First-principles data

Calculations on a boron-on-silicon substitution in Mg2SiO4 (magnesium orthosilicate) [#36] (substitution level 1/6) with r2SCAN+SOC yield a M_tot per cell of 1 μB, a largest local magnetic moment (spin contribution) of 0.538 μB and a maximum magnitude of the site-projected orbital moment of 0.002 μB.

With PBEsol, we obtain for a neutral Ba vacancy in BaCdS2 [Pnma] (32-atom cell) (remark: doubtful: the moment doesn't fit the electron count, so bands are partly filled on this k-mesh) a M_tot per cell of 0.714 μB and a largest local magnetic moment (spin contribution) of 0.129 μB.

With r2SCAN, we obtain for a neutral thallium vacancy defect in I4SeTl2 [#139] (28-atom host supercell) a M_tot per cell of 0.928 μB and a largest local magnetic moment (spin contribution) of 0.087 μB.

With LDA, we obtain for Se substituting for V (4-fold site) in β-V2O5 [P21/m] (1 in 8) a M_tot per cell of 0.990 μB and a largest local magnetic moment (spin contribution) of 0.093 μB.

With r2SCAN, we obtain for Pb substituting for In (site 3 of 4) in In4Al3P3As4 [Cm] (1 in 12) (remark: doubtful) a M_tot per cell of 0.333 μB and a largest local magnetic moment (spin contribution) of 0.055 μB.

Calculations on a silver-on-silicon substitution in zinc silicate-II (substitution level 1/8) with r2SCAN+D3(BJ) yield a M_tot per cell of 3 μB and a largest local magnetic moment (spin contribution) of 0.758 μB.

With r2SCAN, we obtain for FeGe5N6O3 [P1] (middle pair) a M_tot per cell of 8 μB, a largest local magnetic moment (spin contribution) of 3.140 μB and a binding energy Eb of the defect pair (negative for attraction) of -0.029 eV.

Calculations on N substituting for S (site 2 of 3) in a sheet of HfPt2S3Se3 (1 in 9) with TM yield a M_tot per cell of 1 μB and a largest local magnetic moment (spin contribution) of 0.519 μB.

With r2SCAN, we obtain for a cadmium-on-lutetium substitution (site 1 of 2) in Bi3LuO6 [#148] (substitution level 1/4) a M_tot per cell of 1 μB and a largest local magnetic moment (spin contribution) of 0.050 μB.

Calculations on neutral nitrogen in an interstitial position in Co4Ir5 [#139] (27-atom host supercell) with HSE06 (remark: not the ground state) yield a M_tot per cell of 28.56 μB and a largest local magnetic moment (spin contribution) of 2.180 μB.

With HSE06, we obtain for P substituting for Te (next to 1 Bi and 5 Sb) in a sheet of BiSb3Se4Te2 (1 in 4) (remark: doubtful) a M_tot per cell of 0.496 μB and a largest local magnetic moment (spin contribution) of 0.079 μB.

With PBEsol, we obtain for a ruthenium-on-tantalum substitution in Ba2BiO6Ta [#148] (substitution level 1/4) a M_tot per cell of 3 μB and a largest local magnetic moment (spin contribution) of 1.670 μB.